Calculations on copper dissolved at low concentration in Cr₂As [P-62m] with r2SCAN (remark: it replaces Cr) yield a heat of solution ΔH_sol at the solubility limit of 0.21 eV and a change in volume on solute incorporation of 0.6 Å³ per solute atom. Calculations on PtCuSrGe₂ (100) [I-4m2] (film 10.7 angstroms in thickness) with PBEsol yield a surface energy σ of 1.00 J/m^2. Calculations on GaPtTi₂ [P4/mmm] with r2SCAN yield a N(E_F) of 0.60 per eV per atom. With r2SCAN, we obtain for Mn₃NbP₆O₂₄ [R3] (remark: the magnetic order is undecided) a largest atomic magnetic moment of 2.50 μB, a saturation magnetic polarisation J_s of 0.06 T, an abs(P(E_F)) of 90 % and an energy of the lowest non-ferromagnetic order relative to the ferromagnetic state of -15 meV per magnetic atom. With r2SCAN+U, we obtain for popovite (Cu₅O₁₀As₂) a largest atomic magnetic moment of 0.70 μB, a saturation magnetic polarisation J_s of 0.00 T and an energy of the lowest non-ferromagnetic order relative to the ferromagnetic state of -12 meV per magnetic atom. With HSE06, we obtain for ZnSiO3 [Ibam] (-2% uniaxial strain along [001]) a calculated bandgap energy of 5.47 eV. Calculations on InNiCoSc [F-43m] with r2SCAN + SOC yield a m_orb(Co) for M ∥ c of 0.056 μB, a m_orb(Ni) for M ∥ c of 0.022 μB, a m_orb(Co) for M ∥ a of 0.059 μB and a m_orb(Ni) for M ∥ a of 0.010 μB. With r2SCAN+rVV10, we obtain for HfMn₂Se₆ [C2/m] a conduction-band mass along the layers of 1.6 m_0, an electron DOS effective mass of 7.7 m_0, a N_C (300 K) of 5.4e+20 per cm³, a gap to the next-higher conduction band in the same spin channel of 0.00 eV, a hole effective mass m_h* of 0.57 m_0 and an in-plane m_h* of 0.57 m_0. With r2SCAN+rVV10, we obtain for C₆H₆N₄O₃Pb [P2₁/c] a nearest-neighbour Pb–O distance of 2.55 angstrom. Calculations on a P substitutional on Si in GeSiSe₃ [C2/m] with r2SCAN+rVV10 with HSE06 band edges yield a transition level ε(+/-) measured from the VBM of 0.58 eV and a transition level ε(+/-) measured down from the CBM of 0.97 eV. Calculations on Na3YbBr6 [C2] with r2SCAN+rVV10 yield an E_above_hull of 7 meV/atom, a cohesive energy of 3.27 eV/atom, a crystallographic density D_x of 4.05 g/cc and a DFT+SOC formation energy of -1.824 eV/atom. With SevenNet-0 (machine-learned potential), we obtain for PtZr₂Ge₂ [C2/m] an enthalpy of formation of -0.90 eV/atom. With r2SCAN+rVV10, we obtain for a perovskite LaLuO₃(111)/hexagonal AlN(10-10) junction a work of separation of 2.28 J/m^2, a smallest cross-interface atomic separation of 1.75 angstrom and a potential step due to the interface dipole of -1.74 eV. With r2SCAN with HSE06 band edges, we obtain for a Li substitutional on Sr in Hf₄CaSr₃O₁₂ [Pm] (1a site at (0.48, 0, 0.51)) a zero-phonon line for electron capture in charge state 0 of 5.05 eV, a lattice relaxation energy for electron capture by the 0 charge state of 1.11 eV, a mean phonon energy ħω for electron capture at q = 0 of 48 meV, a lower bound on the Huang–Rhys factor S for electron capture in charge state 0 of 23.0, a classical barrier for electron capture by multiphonon emission at a center of charge 0 of 3.49 eV and a peak photon energy emitted if electron capture by the 0 charge state is radiative of 3.94 eV. With r2SCAN, we obtain for Ir2PtZn8 [Cmmm] an Im ε_inter at ħω = 3 eV of 9.5 and an Im ε_inter at ħω = 5 eV of 7.3. Calculations on CuMgCl3 [P21/m] with r2SCAN+rVV10 yield a volume per atom of 20.8 Å³ per atom.